{"formula": "tetragonal CuMnAs(100)/orthorhombic AgCu2PS4(010) stack", "xc": "r2SCAN+rVV10", "remark": "this method failed a lab check: work of separation", "work of separation [J/m²]": 1.27}